DFT results

We ran r²SCAN+rVV10 on KSeCN [No. 2] and found that its density is 2.49 g/cm³, its energy above competing phases is 172 meV/atom and its cohesive energy is 4.43 eV/atom. Measurements on KSeCN (P21/c) find a density of 2.347 g/cm³. We ran r2SCAN on W4ReAlC6 [No. 166] (non-spin-polarized) and found that its density is 13.94 g/cm³, its cohesive energy is 7.42 eV/atom and its states at Fermi level is 0.317 per eV per atom. When LiMn3Cr2O8 [P1] is calculated with r²SCAN+U, the density is 4.57 g/cm³. When TaZr2C2N [No. 156] is calculated with PBEsol, the density is 9.372 g/cm³, the mean distance to the nearest neighbour is 2.248 Å, the lattice constant a is 3.227 Å, the lattice constant c is 7.886 Å and the mean distance from the Ta site to its 6 nearest neighbours is 2.224 Å. When BaYFe4O7 [No. 1] is calculated with r²SCAN+U, the density is 5.17 g/cm³ and the energy above competing phases is 38 meV/atom. We ran r²SCAN+rVV10 on K2BrCl5 [No. 14] and found that its density is 2.45 g/cm³, its energy above competing phases is 12 meV/atom and its cohesive energy is 2.50 eV/atom. When Ni3TeO6-type Mn2ScSbO6 is calculated with r²SCAN+rVV10, the density is 5.40 g/cm³, the energy above competing phases is 50 meV/atom and the cohesive energy is 5.47 eV/atom. We ran r2SCAN on ScCr6Ge6 [Amm2] and found that its density is 6.66 g/cm³, its energy above competing phases is -21 meV/atom, its cohesive energy is 3.88 eV/atom and its states at Fermi level is 0.28 per eV per atom. When BeGa2S4 [I-4] is calculated with r2SCAN, the density is 3.42 g/cm³, the energy above competing phases is 6 meV/atom and the cohesive energy is 3.98 eV/atom. When CsHgBr3 [Pmm2] is calculated with r²SCAN+rVV10, the density is 5.46 g/cm³, the energy above competing phases is 7 meV/atom and the cohesive energy is 2.37 eV/atom. We ran PBEsol on Li2MoO4 [No. 2] and found that its density is 3.07 g/cm³. As measured, Li2MoO4 (R-3) has a density of 3.03 g/cm³ (single crystal). We ran r2SCAN on TaNiPt [No. 107] and found that its density is 16.48 g/cm³, its cohesive energy is 6.68 eV/atom and its states at Fermi level is 0.41 per eV per atom. When InSeCl [P3m1] is calculated with r²SCAN+rVV10, the density is 4.21 g/cm³, the energy above competing phases is 77 meV/atom and the cohesive energy is 3.19 eV/atom. In experiments on InSeCl (CdCl2 type, R-3m), the density is 4.52 g/cm³ (experimental density, not X-ray). We ran r²SCAN+D4 on SiHIF2 [No. 2] and found that its density is 3.03 g/cm³. When Ba2ZnH6 [No. 5] is calculated with r2SCAN, the density is 3.72 g/cm³, the energy above competing phases is 65 meV/atom and the cohesive energy is 2.62 eV/atom. When La5Mg [R32] is calculated with r2SCAN, the density is 5.72 g/cm³ and the cohesive energy is 3.60 eV/atom. When KZn(SO4)Br [No. 85] is calculated with r2SCAN, the density is 3.38 g/cm³, the energy above competing phases is 19 meV/atom and the cohesive energy is 3.92 eV/atom. We ran r²SCAN+rVV10 on PbCl2F2 [No. 139] and found that its density is 4.06 g/cm³, its energy above competing phases is 124 meV/atom and its cohesive energy is 3.02 eV/atom. When CeRhPd2 [No. 123] is calculated with r2SCAN, the density is 11.06 g/cm³, the cohesive energy is 5.18 eV/atom and the states at Fermi level is 0.56 per eV per atom. We ran PBEsol on LuAcS3 [No. 62] and found that its density is 6.74 g/cm³. We ran r2SCAN on NiAs-type RhBi [No. 194] and found that its density is 12.27 g/cm³ and its states at Fermi level is 0.61 per eV per atom. Experiment gives it a density of 12.65 g/cm³ (pycnometric). When Zn2SnS4 [No. 121] is calculated with r²SCAN+rVV10, the density is 4.07 g/cm³, the energy above competing phases is 49 meV/atom and the cohesive energy is 3.46 eV/atom. We ran r2SCAN on NaAlF4 [No. 166] and found that its density is 2.60 g/cm³ and its cohesive energy is 4.92 eV/atom. We ran r2SCAN on FeIr7 [Fm-3m] and found that its density is 20.73 g/cm³, its energy above competing phases is -21 meV/atom, its cohesive energy is 6.89 eV/atom and its states at Fermi level is 0.73 per eV per atom. We ran r2SCAN on CsBaP [P4/nmm] and found that its density is 3.87 g/cm³, its energy above competing phases is 33 meV/atom and its cohesive energy is 2.89 eV/atom. When KSbO3 [No. 221] is calculated with r2SCAN, the density is 5.57 g/cm³, the cohesive energy is 4.08 eV/atom and the states at Fermi level is 0.035 per eV per atom. When CsCuPdF6 [No. 74] is calculated with r2SCAN, the density is 4.78 g/cm³, the cohesive energy is 3.56 eV/atom and the states at Fermi level is 0.19 per eV per atom. We ran PBEsol on Ta4SiP [P4/mcc] and found that its density is 13.97 g/cm³ and its states at Fermi level is 0.67 per eV per atom. When malayaite (CaSnSiO5) is calculated with r2SCAN, the density is 4.52 g/cm³, the energy above competing phases is -3 meV/atom and the cohesive energy is 5.78 eV/atom. Experiment gives it a density of 4.3 g/cm³ (malayaite). When YNbO4 [No. 13] is calculated with r2SCAN, the density is 5.57 g/cm³, the energy above competing phases is -109 meV/atom and the cohesive energy is 7.11 eV/atom. As measured, YNbO4 (β-fergusonite, C2/c) has a density of 5.57 g/cm³ (calculated from cell). When LiBaPO4 [P63] is calculated with PBE, the density is 3.91 g/cm³, the energy above competing phases is -6 meV/atom and the cohesive energy is 5.48 eV/atom. We ran PBEsol on CdHgTe2 [No. 115] and found that its density is 6.850 g/cm³, its mean distance to the nearest neighbour is 2.815 Å, its mean distance from Cd to its 4 nearest neighbours is 2.813 Å and its mean distance from Hg to its 4 nearest neighbours is 2.822 Å.